With r²SCAN, we obtain for TaFe4 [I4/m] a reflectance (450 nm) of 53 %, a reflectance (550 nm) of 53 %, a reflectance (633 nm) of 53 % and a reflectance (650 nm) of 53 %.
Calculations on the (100) face of K2CaSn2S4 [C2/m] (13.0 Å film) with PBEsol yield a surface ionization energy of 4.2 eV.
Calculations on C4H10O6Zn [C2/c] with r2SCAN+rVV10 yield a hole mass (along b) of 8.8 m_e and a hole mass (at 2° from c) of 17 m_e.
Calculations on ScMn3Ge2 [P63/mmc] with r²SCAN yield a mean Bader basin volume (Sc) of 12.1 Å³, a mean Bader basin volume (Mn) of 13.7 Å³ and a mean Bader basin volume (Ge) of 22.6 Å³.
With r²SCAN, we obtain for SrPd2Ge [R-3m] an absorption of a small sphere in water (400 to 700 nm) of 37 μm²/μm³ and an absorption of a small sphere in water (700 to 1350 nm) of 2.8 μm²/μm³.
Calculations on TaNbNi2Si2 [Pmn21] with PET-MAD-S 1.6 (machine-learned potential) yield a volume of 13 Å³ per atom.
With r²SCAN, we obtain for Cs4Sb2O5 [Cm] a refractive indices for light polarised (at θ = 67° from z and φ = 180° from x) of 1.765, a refractive indices for light polarised (along b) of 1.793 and a refractive indices for light polarised (at θ = 23° from z and φ = 0° from x) of 1.824.
Calculations on Nb4C2PS [P-6m2] with r²SCAN yield a field gradient Vzz (C) of 0.46 ×10²¹ V/m², a field gradient's asymmetry (C) of 0.00, a field gradient Vzz (P) of -1.07 ×10²¹ V/m², a field gradient's asymmetry (P) of 0.00, a field gradient Vzz (S) of 3.37 ×10²¹ V/m² and a field gradient's asymmetry (S) of 0.00.
With r²SCAN, we obtain for RuIrGe2 [Pmc21] an electrons per atom (filled shells, Ge 4p) of 2.6 and a band centre from the Fermi level (filled shells, Ge 4p) of -4.25 eV.
Calculations on amorphous B65La23Si12 oxynitride with 10% N with r²SCAN (remark: a learned potential made the glass) yield a static dielectric constant of 9.567.
Calculations on a V_Ca center in Ca4TiN4 [P-1] (site 2i at 0.26 0.77 0.52) with r2SCAN with HSE06 band edges yield a transition level above valence band (-1/-2) of 0.71 eV and a transition level below conduction band (-1/-2) of 1.77 eV.
With r²SCAN, we obtain for AmS [Fm-3m] a states at the Fermi level of 0.33 per eV per atom.
Calculations on YbGa2H2 [P-3m1] with r²SCAN yield a states at the Fermi level of 0.12 per eV per atom.
Calculations on TiNiIr2 [P4/mmm] with r2SCAN, at 300 K with vibrations yield a volume at 300 K with vibrations by r2SCAN of 13.49 Å³ per atom.
With HSE06, we obtain for the (110) face of MgCo2S4 [Fd-3m] (S-terminated, with Co beneath, from the bulk band edges) a surface ionization energy of 7.0 eV.
With r²SCAN, we obtain for Zr4Sb2AsP [P-3m1] (remark: metallic, and in good metals electrons carry most of the heat) an electronic thermal conductivity by Wiedemann Franz at 300 K of 20 W/(m K), a bulk over shear modulus of 1.74, a longitudinal sound speed of 5.51 km/s, a transverse sound speed of 3.14 km/s, a mean sound speed of 3.49 km/s, a Debye temperature of 372 K and a minimum lattice thermal conductivity of 0.84 W/(m K).
Calculations on BaAu2P4 [Fddd] with HSE06 + SOC yield a undoped conductivity over relaxation time (600 K) of 0.011 ×10¹⁸ per Ω m s and a undoped conductivity over relaxation time (900 K) of 0.21 ×10¹⁸ per Ω m s.
Calculations on SrCa4MgS6 [C2/m] with PBEsol yield a formation energy of -2.1 eV per atom.
Calculations on a V_Mg^{0} center in La4MgRu [F-43m] (Mg-rich) with r²SCAN yield a formation energy of 1.4 eV.
Calculations on Ra2AgF6 [Cmce] with r²SCAN yield a field gradient Vzz (Ag) of -12.1 ×10²¹ V/m², a field gradient's asymmetry (Ag) of 0.05, a field gradient Vzz (Ra) of 11.0 ×10²¹ V/m² and a field gradient's asymmetry (Ra) of 0.46.
Calculations on Ag on Sn's site in Ag2BeSnSe4 [I-4] (in the growth that favours it most) with r2SCAN+rVV10 with HSE06 band edges yield a formation energy with Fermi level at valence band top (charge -2) of 3.39 eV and a formation energy with Fermi level at valence band top (charge -3) of 5.06 eV.
With r2SCAN+rVV10, we obtain for Sn2Cl3Br [Cmcm] a formation energy of -1.0 eV per atom.
With perturbation theory (r2SCAN), we obtain for chalcopyrite MgSnAs2 [I-42d] an electronic permittivity, as AMSET was given it of 9.6.
Calculations on InAlSb2 [P-4m2] with r²SCAN yield a lowest optical phonon at the zone centre (negative if imaginary) of 39.46 cm⁻¹.